Simulation summary

DFT (r2SCAN) run on Co3WN5 (P3m1) finished: volume of the unit cell (9 atoms) = 86.85 Å³, volume per atom = 9.650 Å³
rVV10+SOC run on Zr3ZnP (Cmcm) finished: volume of the unit cell = 406.2 Å³, number of formula units Z = 4
MACE-MPA-0 (machine-learned potential) run on TiPtSi2 (Pmn21) finished: volume of the unit cell = 114.7 Å³, number of formula units Z = 2
PBE+U run on tetragonal Rb₂CuFeF₆ (I4/mmm) finished: volume of the unit cell = 321.0 Å³, number of formula units Z = 2, volume per atom = 16.05 Å³
WC run on cubic NiTi₂ (Fm3̄m) finished: volume of the unit cell = 192.5 Å³, number of formula units Z = 4
DFT (r2SCAN) run on hexagonal Na₂Cu₂MgTe₃ (P6₃mc) finished: volume of the unit cell (16 atoms) = 415.7 Å³, volume per atom = 25.98 Å³
PBE+U run on monoclinic Cs₂RbVO₃ (P2₁/c) finished: volume of the unit cell = 674.8 Å³, number of atoms in the cell = 28, volume per atom = 24.10 Å³
DFT (r2SCAN) run on tetragonal CaPr₃Zn₂ (P4/mmm) finished: volume of the unit cell = 181.0 Å³, number of formula units Z = 1, volume per atom = 30.16 Å³
GFN1-xTB (tight binding) run on monoclinic GaB₅N₄P₂ (Cm) finished: volume of the unit cell (24 atoms) = 301.4 Å³
DFT-PBEsol run on cubic thallium monofluoride (TlF) (F4̄3m) finished: volume of the unit cell = 215.5 Å³, number of atoms in the cell = 8
vdW-DF3-opt2 run on Hf3N (R-3c) finished: volume of the unit cell (hexagonal axes, Z = 6) = 408.4 Å³
DFT-PBEsol run on cubic indium mononitride (InN) (Pa3̄) finished: volume of the unit cell = 229.5 Å³, number of atoms in the cell = 16
r2SCAN+rVV10 run on hexagonal ZnSnSeTe (P6̄m2) finished: volume of the unit cell (Z = 2) = 275.2 Å³
DFT (r2SCAN) run on orthorhombic CrTi₂VO₈ (Cmmm) finished: volume of the unit cell (Z = 2) = 242.4 Å³
DFT (r2SCAN) run on Ta4Ni2Pt3 (Imm2) finished: volume of the unit cell (18 atoms) = 273.1 Å³
r2SCAN+rVV10 run on monoclinic MgSnAsP (Cc) finished: volume of the unit cell = 416.5 Å³, number of formula units Z = 4, volume per atom = 26.03 Å³
r2SCAN+rVV10 run on monoclinic DyGaI₃Br (P2₁/c) finished: volume of the unit cell (Z = 4) = 946.3 Å³
DFT-PBEsol run on tetragonal ZrAu₄ (I4/m) finished: volume of the unit cell (10 atoms) = 175.4 Å³
DFT-PBE run on tetragonal Na₂ZnSn₅ (I4̄2d) finished: volume of the unit cell = 942.4 Å³, number of formula units Z = 4
PET-OMat-S (machine-learned potential) run on Zr2CoNi (Amm2) finished: volume of the unit cell = 131.7 Å³, number of formula units Z = 2
rev-vdW-DF2 run on Al2PBr (P-6m2) finished: volume of the unit cell = 207.0 Å³, number of formula units Z = 2, volume per atom = 25.87 Å³
hybrid DFT (HSE06) run on orthorhombic CaMg₃F₈ (Immm) finished: volume of the unit cell = 292.9 Å³, number of atoms in the cell = 24
DFT (r2SCAN) run on Sc2NiSi (P21/m) finished: volume of the unit cell (8 atoms) = 139.9 Å³, volume per atom = 17.49 Å³
OFR2 run on hexagonal Mg₃InN₃ (P6₃/mmc) finished: volume of the unit cell (14 atoms) = 202.0 Å³, volume per atom = 14.43 Å³